| Formula | Space group | Theory | Result |
|---|---|---|---|
| Ta2O5 | Cmmm | RPBE | unit cell volume (14 atoms) 200.4 Å³ |
| monoclinic IrNi4CuAl4 | Cm, #8 | GGA-PBEsol | unit cell volume 239.7 Å³; number of formula units Z 2 |
| monoclinic AgCoF5 | C2/c, #15 | r²SCAN | unit cell volume (28 atoms) 378.3 Å³ |
| orthorhombic YRu2GaC | Cmcm, #63 | r²SCAN | unit cell volume 312.8 Å³; number of formula units Z 4 |
| hexagonal WNbP2Cl2 | P-6m2, #187 | rev-vdW-DF2 | unit cell volume 107.1 Å³; number of atoms in the cell 6 |
| triclinic Ga2Al2Te5Se | P1, #1 | HSE | unit cell volume 309.3 Å³; number of formula units Z 1; volume per atom 30.93 Å³ |
| cubic TiNb15 | Pm-3m, #221 | r²SCAN+D3(BJ)-ATM | unit cell volume (Z = 1) 284.5 Å³ |
| orthorhombic K4CaZnSe4 | I222, #23 | r²SCAN | unit cell volume 644.2 Å³; number of formula units Z 2 |